Simulation summary

Compound; Symmetry; Method; Result
MgAl2ZrO6; P4/mmm, No. 123; LDA; conventional cell volume (10 atoms) 92.82 Å³
Zr2CN; R-3m, No. 166; PET-OMAD-S (machine-learned potential); "conventional cell volume (hexagonal axes) 147.0 Å³; number of formula units Z 3"